[r2SCAN] Cs2HfSeTe2 [Cmc2_1, no. 36]: total magnetic moment = 0.00 μB per formula unit
[r2SCAN] hafnium titanium oxide (Hf3TiO8) [P-1, no. 2]: total magnetic moment = 0.00 μB per formula unit
[r²SCAN+D3] Gd3Ga5O12 [Ia-3d] (remark: in its own antiferromagnetic order): total magnetic moment = 0.00 μB per formula unit
[r²SCAN+rVV10] rubidium copper titanium sulfide (Rb2Cu2TiS4) [P4_2/mcm, no. 132]: total magnetic moment = 0.00 μB per formula unit
[r2SCAN] cesium iridium arsenide (CsIr2As2) [I4/mmm, no. 139]: total magnetic moment = 0.00 μB per formula unit
[r2SCAN] F18H3Li2NaTi3 [P1, no. 1]: total magnetic moment = 0.00 μB per formula unit
[HSE06] RuTeSe [Pmn21]: total magnetic moment = 0.00 μB per formula unit
[r2SCAN] sodium aluminum hydride (NaAlH2) [C2/m, no. 12]: total magnetic moment = 0.00 μB per formula unit